DFT results

Task: estimate the optB88-vdW result for TaNbRu₃ (Cmcm).
Answer: cell volume V (20 atoms) 318.1 Å³

Task: estimate the PET-MAD-S 1.6 (machine-learned potential) result for MgPb3Se2Te2 (R3m).
Answer: conventional cell volume (hexagonal axes, Z = 3) 721.0 Å³

Q: What does DFT-r2SCAN give for Sr₆InGa (I4/mmm)?
A: The unit cell volume is 695.2 Å³, the number of formula units Z is 2 and the volume per atom is 43.45 Å³.

Task: estimate the mBEEF result for Sr₂RuAgN (P4/mmm).
Answer: unit-cell volume (5 atoms) 113.7 Å³

Q: What does DFT-r2SCAN give for Hf₂Nb₂Mn₆GaAl (P3̄m1)?
A: The volume of the conventional unit cell is 185.5 Å³, the number of atoms in the cell is 12 and the volume per atom is 15.46 Å³.

Q: What does Stillinger-Weber (force field) give for CdZn4Se4Te (R3m)?
A: The cell volume (hexagonal axes) is 743.0 Å³, the number of atoms in the cell is 30 and the volume per atom is 24.77 Å³.

Q: What does DFT-r2SCAN give for DyAlO3 (R-3c)?
A: The conventional cell volume (hexagonal axes) is 303.9 Å³ and the number of formula units Z is 6.

Task: estimate the DFT-PBE result for ZnAl₂S₄ (I4̄).
Answer: volume of the unit cell (Z = 2) 299.3 Å³